Simulation summary

1. monoclinic zirconium dioxide (No. 14), Ge-F pair (Ge_Zr–F_i): HSE06 hybrid DFT (remark: Ge_Zr–F_i(+2) can rearrange into a lower defect; Ge_Zr–F_i can rearrange into a lower defect; the host may rearrange around Ge_Zr–F_i(+2)) (2+/0) charge transition level above the VBM 0.33 eV, (2+/0) charge transition level below the CBM 4.88 eV
2. orthorhombic ruthenium ditelluride, I-on-Te substitution (I_Te): r2SCAN with HSE06 band edges (+/0) charge transition level above the VBM 0.68 eV, (+/0) charge transition level below the CBM 0.39 eV, (0/−) charge transition level above the VBM 0.97 eV, (0/−) charge transition level below the CBM 0.11 eV
3. amorphous O0.6La0.4, Ce-on-La substitution (Ce_La), mean over sites: HSE06 hybrid DFT (remark: this method failed its lab check; a learned potential made the glass) (+/0) charge transition level above the VBM 2.68 eV, (+/0) charge transition level below the CBM 2.07 eV
4. SrSn(PO4)2 (No. 15), Sn self-interstitial (Sn_i): r2SCAN with HSE06 band edges (remark: further charges may be stable) (4+/2+) charge transition level above the VBM 0.86 eV, (4+/2+) charge transition level below the CBM 4.97 eV, (2+/0) charge transition level above the VBM 3.69 eV, (2+/0) charge transition level below the CBM 2.14 eV